First-principles data

DFT (r2SCAN) predicts that orthorhombic zinc diphosphide (space group Pna2_1) has a rms displacement along one axis at 0 K (Zn) of 0.045 Å and a rms displacement along one axis at 0 K (P) of 0.047 Å.
DFT (r2SCAN) gives tetragonal Ba2In7Sn intermetallic (space group P-4m2) a wavelength (dip in reflectance) of 580 nm and a reflectance (dip in reflectance) of 59 %.
DFT (r2SCAN) predicts that rhombohedral LaNi2Ga intermetallic (space group R-3m) has a formation energy of -0.51 eV/atom.
HSE06 + SOC gives holes in Ca2HfS4 (space group Cmmm) a highest power factor over relaxation time (with a coefficient of at least 100 microvolt per K, 300 K) of 10 ×10¹⁰ W/(m K² s).
r2SCAN+rVV10 predicts that triclinic Cs2LiNbS4 (cesium lithium niobium sulfide) (space group P-1) (evaluated at temperature T = 300 K) has a lattice thermal conductivity of 0.60 W/(m K), an isotopically pure lattice thermal conductivity of 0.60 W/(m K), a lattice thermal conductivity in 100 nm grains of 0.50 W/(m K), a lattice thermal diffusivity of 0.48 mm²/s, an isochoric heat capacity of 1.24 MJ/(m³ K) and a heat capacity weighted anharmonic linewidth percent of frequency of 5.2.
r2SCAN+U predicts that MgCrVO4 (space group Imma) has an energy above hull of 5 meV/atom and a density of 4.31 g/cm³.
DFT (r2SCAN) predicts that MoFeB2 (space group Amm2) has a site moments (Mo) of 0.15 μB and a site moments (Fe) of 2.28 μB.
DFT (r2SCAN) gives tetragonal Sr5Sn3 intermetallic (space group I4/mcm) a states at the Fermi level per eV per atom of its element (Sr 4d) of 0.11, a states at the Fermi level per eV per atom of its element (Sn 5s) of 0.002 and a states at the Fermi level per eV per atom of its element (Sn 5p) of 0.25.
SevenNet-l3i5 (machine-learned potential) gives rhombohedral AsGaIn3Sb3 (space group R3m) a formation energy of -0.14 eV/atom.
r2SCAN+U+rVV10 predicts that rhombohedral F2MnTe (space group R-3m) has a log moment slope with log volume of 0.00 and a hydrostatic bulk modulus of 18.5 GPa.
DFT-LDA predicts that trigonal SrCd2As2 (strontium cadmium arsenide) (space group P-3m1) has a volume of 24.2 Å³/atom.
r2SCAN+rVV10 predicts that C11H10ClNO2S (space group P-1) has a theoretical least direct gap slope with log volume of 2.61 eV and a hydrostatic bulk modulus of 10.4 GPa.
DFT (r2SCAN) gives HfSiSe (space group P4/nmm) a superconducting temperature at other mu star (0.10) of 0.00 K and a superconducting temperature at other mu star (0.16) of 0.00 K.
DFT (r2SCAN) predicts that the inner-shell 3d electrons of Sn atoms in tetragonal Pb3SnTe4 (lead tin telluride) (space group P4/mmm) (reference: white tin, in space group 141) has a binding energy from the valence band top of 485.70 eV, a binding energy shift of 0.80 eV, an initial state part of the shift of 0.30 eV and a screening part of the shift of 0.49 eV.
DFT (r2SCAN) gives LaNb8O14 (space group Pbam) a bulk modulus of 202 GPa.
DFT (r2SCAN) predicts that Ru3In on amorphous Al2O3 (remark: a learned potential made the glass) has a work function of the parted electrode of 4.291 eV and a unrelaxed work of separation of 0.810 J/m².